DFT results

| formula | symmetry | case | method | remark | formation energy ΔEf with the Fermi level at the center of the bandgap [eV] |
|---|---|---|---|---|---|
| Mg3 O4 Zn1 | Cm, no. 8 | V_O, site 2a at 0.3 0 0.3, in the growth that favours it most | r²SCAN with HSE06 band edges | further charges may be stable | 1.67 |
| Cd4 Se3 Te1 | R3m, no. 160 | Te_i, in the growth that favours it most | r²SCAN+rVV10 with HSE06 band edges | - | 1.93 |
| Ga1 La1 Te2 | P21/m, no. 11 | V_Te, site 2e at 0.72 0.25 0.93, in the growth that favours it most | r²SCAN+rVV10 with HSE06 band edges | - | 2.33 |
| S3 Se1 Zn4 | P-43m, no. 215 | V_Se, in the growth that favours it most | r²SCAN with HSE06 band edges | - | 2.19 |
| Br5 Cs2 Rb3 | C2/m, no. 12 | O_Br, site 4i at 0.21 0 0.3, in the growth that favours it most | r²SCAN+rVV10 with HSE06 band edges | - | 0.79 |
| W3Se4S2 | P-6m2 | Se on S's site, in the growth that favours it most | r²SCAN+rVV10 with HSE06 band edges | The perfect crystal gains by a distortion that a defect or a carrier set off in another calculation, so it is probably unstable at 0 K, and these numbers are for the undistorted form; Its formation energy is below zero at every Fermi level, so either the crystal takes up this defect in bulk, or a competing phase that would limit it isn't listed | -0.12 |
| La3Cu3Bi4 | I-43d | La vacancy, in the growth that favours it most | r²SCAN+rVV10 with HSE06 band edges | - | 2.20 |
| Ag1 Al1 F6 Zn1 | P-31c, no. 163 | Pm_Ag, in the growth that favours it most | r²SCAN with HSE06 band edges | further charges may be stable | 3.79 |
| chalcopyrite zinc tin antimonide | - | Sb_Zn, in the growth that favours it most | r²SCAN+rVV10 with HSE06 band edges | further charges may be stable | 1.94 |
| rock-salt scandium(III) nitride | Fm-3m, no. 225 | Fe_Sc, in the growth that favours it most | r²SCAN with HSE06 band edges | - | 1.57 |
| BaAlF5 (barium aluminum pentafluoride) | P21/c, no. 14 | Y_Ba, site 4e at 0.28 0.23 0.02, in the growth that favours it most | r²SCAN with HSE06 band edges | - | -1.10 |
| orthorhombic lanthanum scandium oxide | - | Mg_Sc, in the growth that favours it most | r²SCAN with HSE06 band edges | - | -0.73 |